First-principles data

| compound | symmetry | functional | result |
|---|---|---|---|
| Au2Si | Cmc21 | PBEsol | cell volume 214.9 Å³; number of formula units Z 4 |
| Rb2Ni2F9 | Cm, monoclinic | r²SCAN+U | unit cell volume (26 atoms) 394.4 Å³ |
| LiAg2VS4 | Pmn21, orthorhombic | r2SCAN | volume of the unit cell (Z = 2) 345.6 Å³ |
| MnNi14Ir | Amm2, orthorhombic | r2SCAN | unit cell volume 352.3 Å³; number of atoms in the cell 32 |
| MgTi2C | P63/mmc, hexagonal | r2SCAN | unit cell volume (Z = 2) 123.8 Å³; volume per atom 15.47 Å³ |
| GaGeAs | P3m1, trigonal | r²SCAN+rVV10 | cell volume V (6 atoms) 135.6 Å³ |
| DyZr3N2 | P-3m1, trigonal | r2SCAN | volume of the unit cell 101.6 Å³; number of formula units Z 1; volume per atom 16.94 Å³ |
| orthorhombic BaSi2 | - | PBEsol | conventional cell volume 665.7 Å³; number of atoms in the cell 24; volume per atom 27.74 Å³ |
| GaInO3 | R-3, rhombohedral | PBEsol | unit cell volume (hexagonal axes) 335.0 Å³; number of formula units Z 6 |
| Rb2K2CdP2 | R-3m | r2SCAN | unit-cell volume (hexagonal axes, 21 atoms) 805.1 Å³ |
| Ba2TiNbO6 | P4/mmm, tetragonal | PBEsol | volume of the conventional unit cell (Z = 1) 131.5 Å³; volume per atom 13.15 Å³ |
| Lu17PtAl6O36 | P1 | r2SCAN | unit cell volume 738.0 Å³; number of formula units Z 1 |